Simulation summary

Formula & Symmetry & Functional & Result \\
\hline
NaCrHfTe4 & No. 8 & PBEsol & unit cell volume 414.5 Å³; number of formula units Z 2 \\
CaZnPb & No. 186 & r2SCAN+SOC & unit cell volume 148.1 Å³; number of formula units Z 2 \\
CuPt & No. 123 & PBEsol & unit cell volume (Z = 1) 26.46 Å³; volume per atom 13.23 Å³ \\
SrLaCu2O4 & I4/mmm & PBE & unit cell volume (16 atoms) 217.6 Å³ \\
Mo2BC2 & No. 44 & PET-MAD-S 1.6 (machine-learned potential) & unit cell volume (10 atoms) 92.06 Å³ \\
Yb4As2O & I4/mmm & MACE-MPA-0 (machine-learned potential) & unit cell volume 306.4 Å³; number of formula units Z 2; volume per atom 21.89 Å³ \\
Ta2CP & P4/mmm & PET-OMat-S (machine-learned potential) & unit cell volume 55.47 Å³; number of formula units Z 1 \\
Ge2SnCl7F & No. 8 & rev-vdW-DF2 & unit cell volume 563.1 Å³; number of atoms in the cell 22; volume per atom 25.60 Å³ \\
rock salt magnesium monosulfide & No. 225 & PBE & unit cell volume 142.9 Å³; number of atoms in the cell 8; volume per atom 17.86 Å³ \\
TiNbAl2Ge2 & No. 38 & r2SCAN & unit cell volume 193.2 Å³; number of formula units Z 2 \\
Hf2ZrNbO8 & No. 160 & r2SCAN & unit cell volume (hexagonal axes) 385.6 Å³; number of formula units Z 3 \\
Ca2Zn2Si3 & No. 63 & r2SCAN & unit cell volume (28 atoms) 533.7 Å³ \\
ZrHf3O8 & I-42d & PBE & unit cell volume 690.4 Å³; number of formula units Z 4; volume per atom 14.38 Å³ \\
C16 Zr2Fe & - & r2SCAN & unit cell volume (Z = 4) 228.1 Å³ \\
ordered Sc0.4In0.2Al0.4N & No. 15 & PBEsol & unit cell volume (40 atoms) 415.1 Å³ \\
cadmium orthosilicate & No. 148 & r2SCAN0 & unit cell volume (hexagonal axes) 1890 Å³; number of formula units Z 18 \\
Cr6Pt & C2/m & r2SCAN & unit cell volume (14 atoms) 191.2 Å³ \\
Rh2CoAl3 & No. 123 & r2SCAN & unit cell volume (Z = 1) 75.69 Å³; volume per atom 12.61 Å³ \\
18H-carborundum & - & GFN1-xTB (tight binding) & unit cell volume 406.5 Å³; number of atoms in the cell 36; volume per atom 11.29 Å³ \\
Na2CdSnS4 & I-4 & r2SCAN+rVV10 & unit cell volume 413.3 Å³; number of atoms in the cell 16; volume per atom 25.83 Å³ \\
Rb2CdPb & No. 63 & PBEsol & unit cell volume 663.4 Å³; number of atoms in the cell 16 \\
TaMoN & P4/nmm & r2SCAN & unit cell volume 73.98 Å³; number of formula units Z 2 \\
Ca4Ru & No. 221 & HSE06 & unit cell volume (5 atoms) 173.8 Å³ \\
ordered Hf0.5Zr0.5GeO4 & No. 12 & r2SCAN & unit cell volume 264.6 Å³; number of atoms in the cell 24 \\
Sr4Pt3Ga & Pmm2 & r2SCAN & unit cell volume 221.9 Å³; number of atoms in the cell 8; volume per atom 27.74 Å³ \\
CaZn3SSe3 & No. 156 & PBEsol & unit cell volume (Z = 1) 191.8 Å³; volume per atom 23.97 Å³ \\
B2 RuTi & - & PBE & unit cell volume 29.26 Å³; number of atoms in the cell 2 \\
CaIn6Te10 & C2 & r2SCAN+rVV10 & unit cell volume 2464 Å³; number of formula units Z 4 \\
hexagonal tungsten monocarbide & No. 187 & r2SCAN & unit cell volume (2 atoms) 20.82 Å³ \\
CdZn2Te3 & No. 156 & PBEsol & unit cell volume (12 atoms) 359.0 Å³ \\
ZrSi3Ge4 & No. 156 & PBEsol & unit cell volume 365.1 Å³; number of formula units Z 2 \\
InGaB2Sb4 & Amm2 & LDA & unit cell volume 378.3 Å³; number of formula units Z 2 \\